{"compound": "LuGa2N3", "space_group": "No. 44", "system": "in the unit cell of LuAl2N3", "method": "r2SCAN", "remark": "without LO-TO splitting", "highest Γ-point phonon frequency [cm-1]": 705}
{"compound": "amorphous SnO2", "system": "P on Sn's site, mean over sites", "method": "r2SCAN", "remark": "the same calculation in HSE06 failed its lab check; a learned potential made the glass; only 2 of 6 sites gave a value", "(+/-) CTL above the VBM [eV]": 1.88}